Simulation summary

r2SCAN gives Cu3AgPb2Te6 (space group P1) a volume of the conventional unit cell (12 atoms) of 371.3 Å³.

PBEsol predicts that KCs3BrICl2 (space group P4/mmm) has a unit cell volume (8 atoms) of 357.5 Å³ and a volume per atom of 44.69 Å³.

r2SCAN+D3(BJ) predicts that CsRbLi2S2 (space group P4mm) has a unit cell volume of 146.0 Å³, a number of formula units Z of 1 and a volume per atom of 24.33 Å³.

r2SCAN predicts that chalcopyrite ZnSiP2 (space group I-42d) has a cell volume (Z = 4) of 302.0 Å³.

r2SCAN+rVV10 predicts that BaMo3S3 (space group P6_3/m) has a conventional cell volume (Z = 2) of 284.1 Å³.

PBEsol gives GaAl4As3Sb2 (space group R3m) a unit-cell volume (hexagonal axes, 30 atoms) of 761.5 Å³.

PBE gives Ag2O (space group Fm-3m) a cell volume V (Z = 4) of 190.9 Å³.

PET-OMAD-S (machine-learned potential) predicts that α-Ti has a unit-cell volume (2 atoms) of 33.42 Å³ and a volume per atom of 16.71 Å³.

rVV10 predicts that Mn3B4 (space group Immm) has a unit cell volume (Z = 2) of 111.9 Å³.

WC predicts that Fe6SiSnGe (space group P-6) has a cell volume of 114.7 Å³ and a number of formula units Z of 1.

r2SCAN gives Na2BePbP2 (space group P3m1) a unit-cell volume (Z = 1) of 130.9 Å³.

r2SCAN+D3(BJ) predicts that chalcopyrite AgInS2 (space group I-42d) has a unit cell volume (Z = 4) of 387.6 Å³.

PBEsol predicts that LiVF3 (space group P6_3/mmc) (remark: not the ground state) has a cell volume of 161.6 Å³ and a number of atoms in the cell of 10.

HSE06 predicts that PbCrO4 (space group P21/c) has a cell volume of 364.8 Å³ and a number of formula units Z of 4.

PET-OMAD-S (machine-learned potential) predicts that BiAsTe (space group Pnma) has a unit-cell volume (12 atoms) of 339.6 Å³.

HSE06+D3 gives In2PbTe (space group I-42d) a cell volume (Z = 4) of 577.1 Å³.

PET-MAD-S 1.6 (machine-learned potential) predicts that V4Zn5 (space group I4/mmm) has a unit cell volume of 244.8 Å³, a number of atoms in the cell of 18 and a volume per atom of 13.60 Å³.

r2SCAN+rVV10 gives NiZrSe5 (space group P2_1/m) a unit cell volume of 1572 Å³ and a number of formula units Z of 10.

PBEsol gives SiTe3 (space group P4/mmm) a unit cell volume (4 atoms) of 112.3 Å³.

PBEsol predicts that Li3SbO3 (space group I-43m) has a cell volume of 627.7 Å³ and a number of formula units Z of 8.

PBEsol gives CdScSbS (space group R3m) a unit cell volume (hexagonal axes, Z = 3) of 351.4 Å³ and a volume per atom of 29.28 Å³.

PBEsol gives InGa2AlSe6 (space group R3) a cell volume (hexagonal axes) of 661.6 Å³, a number of formula units Z of 3 and a volume per atom of 22.05 Å³.

r2SCAN+D4 predicts that CuC2NH2Br (space group P-1) has a unit-cell volume (14 atoms) of 187.6 Å³.

HSE06 predicts that Rh2Co4AlGa5 (space group I4/mmm) (remark: doubtful) has a unit cell volume of 304.8 Å³ and a number of formula units Z of 2.